DFT results

formula; space group; system; theory; remark; result
β-Ag2MoO4(110)/cubic BAs(110); -; -; r2SCAN+rVV10 with HSE06 band edges; -; "barrier height for holes going from the film to the substrate -1.29 eV; barrier height for electrons going from the substrate to the film 0.448 eV"
KCu4AsS4; No. 4; on the r2SCAN structure; HISS; -; theoretical smallest direct band-gap energy Eg,dir 2.65 eV
Mg2Ti4N3; No. 166; -; r2SCAN; -; "crystallographic density Dx 4.03 g/cm3; decomposition energy ΔEd (compound minus competing phases) 45 meV/atom; cohesive energy per atom 5.39 eV per atom; DOS at EF 0.53 per eV per atom"
In3GaO6; Ia-3; -; Meep, on r2SCAN with the gap of HSE06; -; zone efficiency of a planar lens at 532 nm 28.2 %
Ti8C3O3N; R-3m; -; r2SCAN; -; "ε′(633 nm) -4.2; imaginary relative permittivity (2nk) at 633 nm 14"
CaAuSb; No. 194; -; r2SCAN with spin–orbit coupling; The undoped crystal's own electrons and holes change the coefficient by 10 μV/K or more up to 10²⁰ per cm³ at 300 K, up to 10²⁰ at 600 K and up to 10²⁰ at 900 K, and the second set's often at heavier doping and lower temperature too. Those values, of which some even have their sign reversed, hang on the overlap, and on giving electrons and holes the same relaxation time. r2SCAN can close a real gap; "undoped electrical conductivity over relaxation time along the a axis at room temperature 34 ×10¹⁸ per Ω m s; undoped electrical conductivity over relaxation time along the a axis at 600 K 41 ×10¹⁸ per Ω m s; undoped electrical conductivity over relaxation time along the a axis at 900 K 48 ×10¹⁸ per Ω m s; ratio of c-axis electrical conductivity to relaxation time at room temperature without doping 3.2 ×10¹⁸ per Ω m s; ratio of c-axis electrical conductivity to relaxation time at 600 K without doping 4.0 ×10¹⁸ per Ω m s; ratio of c-axis electrical conductivity to relaxation time at 900 K without doping 5.4 ×10¹⁸ per Ω m s"
Ni4TiS4; I-42m; -; HSE06; -; "magnitude of the largest Ni magnetic moment within atomic spheres 0.88 μB; magnitude of the largest Ti magnetic moment within atomic spheres 0.13 μB"
ScHf2Fe3; No. 123; -; r2SCAN; -; "density of states at the Fermi level with spin-orbit coupling 0.35 per eV per atom; spin-orbit-corrected cohesive energy E_coh 5.02 eV per atom"
MgHg; No. 221; -; r2SCAN; -; "plasma energy 9.70 eV; root mean square (RMS) electron velocity on the Fermi surface 15.3 ×10⁵ m/s; ρλ 8.24 ×10⁻¹⁶ Ω m²"
Ba4In2Se2S5; No. 127; at 600 K; r2SCAN+rVV10; -; "50% thermal conductivity accumulation frequency at 100 nm grain size 37 1/cm; 90% thermal conductivity accumulation frequency at 100 nm grain size 96 1/cm"
Sc3Au4; No. 139; on the lattice of Sc3Cu4; BLYP; -; density of states within about 0.2 eV of the Fermi energy 0.965 states/eV per atom
FeCrS3; R3c; -; r2SCAN; -; "max. AM spin splitting 0.24 eV; average altermagnetic spin splitting 0.041 eV; energy by which the lowest altermagnetic ordering is favored over its best non-AM competitor 69.7 meV per magnetic atom"
W; Im-3m; -2.25% uniaxial strain along [111], other dimensions held; LDA; doubtful: the pseudopotential, basis or grid may have caused an error; density of states within about 0.2 eV of the Fermi energy 0.580 states/eV per atom
Pb4Sn3WO13; R3m; -; r2SCAN; -; "effective mass of electrons in the (001) plane 0.33 m_0; electron effective mass along [001] 0.41 m_0"
CoAsO4; I41md; at 300 K; r2SCAN+U; -; "lattice thermal conductivity κL of an individual 100 nm crystallite along the a axis 16 W/(m K); lattice thermal conductivity κL of an individual 100 nm crystallite along the b axis 16 W/(m K); lattice contribution to the thermal conductivity along c within one grain of size 100 nm 28 W/(m K)"
BaTiTeO6; P312; -; r2SCAN; -; mean atomic volume 15.1 Å³ per atom